First-principles data

Crystal; Symmetry; System; Theory; Remark; Result
sodium zinc orthophosphate; P2_1/c, #14; zinc self-interstitial (Zn(i)); r²SCAN with HSE06 band edges; further charges may be stable; "(2+/1+) double donor level below the conduction band 2.60 eV; (1+/0) donor level above the valence band 3.38 eV; (1+/0) donor level below the conduction band 2.49 eV"
RbTl(SH)2; I4/m, #87; -; r2SCAN; -; "distance to the convex hull 4 meV per atom; cohesive energy per atom 2.84 eV atom⁻¹; ρ 4.42 g/cm^3; formation enthalpy with spin-orbit coupling -0.580 eV atom⁻¹"
dilithium naphthalenedicarboxylate; P2_1/c, #14; p-type carriers; HSE06 with spin–orbit coupling; -; "Seebeck coefficient α for a doping density of 1e+18/cm³ at 600 K 748 μV K⁻¹; Seebeck coefficient α for a doping density of 1e+19/cm³ at 600 K 549 μV K⁻¹; Seebeck coefficient α for a doping density of 1e+20/cm³ at 600 K 350 μV K⁻¹; Seebeck coefficient α for a doping density of 1e+21/cm³ at 600 K 147 μV K⁻¹"
C5H4Cl2Cu3N3; P2_1/m, #11; electrons as charge carriers; r²SCAN with spin–orbit coupling; The undoped crystal's own electrons and holes change the coefficient by 10 μV/K or more up to 10¹⁸ per cm³ at 600 K and up to 10¹⁹ at 900 K, and the second set's often at heavier doping and lower temperature too. Those values hang on the gap, and on giving electrons and holes the same relaxation time. r2SCAN usually makes a gap too narrow. HSE06 gives these bands a gap of 2.11 eV; "largest ratio of power factor to scattering time at room temperature 5.9 ×10¹⁰ W/(m K² s); largest ratio of power factor to scattering time at 600 K 9.5 ×10¹⁰ W/(m K² s); largest ratio of power factor to scattering time at 900 K 11 ×10¹⁰ W/(m K² s)"
Ra2ScPaO6; Fm-3m, #225; -; r2SCAN; -; ΔE_f -3.6 eV atom⁻¹
ordered Ga1.5Al0.5O3; P-1, #2; for T = 600 K; r2SCAN; -; "median MFP of heat-carrying phonons 41 nm; median phonon group velocity (heat-carrying modes) 4.1 km/s; median τ_ph (heat carriers) 8.1 ps"
W3MoSe6S2; P3m1, #156; -; r²SCAN+rVV10; -; "W c-axis RMS displacement at 298 K 0.064 Å; u_rms of W perpendicular to c at 298 K 0.064 Å; Mo c-axis RMS displacement at 298 K 0.065 Å; u_rms of Mo perpendicular to c at 298 K 0.065 Å; Se c-axis RMS displacement at 298 K 0.069 Å; u_rms of Se perpendicular to c at 298 K 0.073 Å"
(001) Ca5Zn3 surface; I4/mcm, #140; slab: large; RPBE; -; adsorption energy of OH calculated with the RPBE functional -2.00 eV